First-principles data

Crystal & Space group & Case & Theory & Result \\
\hline
TiPt & R$\bar{3}$m & - & PBEsol+DMFT & maximum dynamically screened moment of a d shell in the paramagnetic state 0.244 Bohr magnetons; largest equal-time local magnetic moment of any d shell 1.618 Bohr magnetons; mass enhancement m*/m 1.189 \\
Cu$_{3}$S$_{2}$Cl$_{2}$ & P2/m & - & r²SCAN & volume 18.1 Å³ per atom \\
BaTaVO6 & P3 & - & r²SCAN & incompressibility 91 GPa \\
La$_{3}$Cu$_{2}$Sn$_{2}$ & Immm & (011) surface, Cu-terminated, with Cu beneath and, on the other side, La-terminated, with Sn beneath & r²SCAN & average surface energy 1.11 J m⁻²; half the trace of the mean surface stress tensor (tensile positive) 0.6 N/m \\